DFT results

Task: estimate the G0W0@r2SCAN result for trigonal Cd<sub>3</sub>Te<sub>2</sub>S (space group P3m1).
Answer: onset of fast impact ionization (II) by conduction electrons in one-shot GW 7.06 eV, calculated G0W0 band gap used for the impact ionization rates 1.23 eV, hole energy at the onset of rapid impact ionization from G₀W₀ 7.8 eV and G0W0 electron lifetime at 15 eV above the CBM 0.62 fs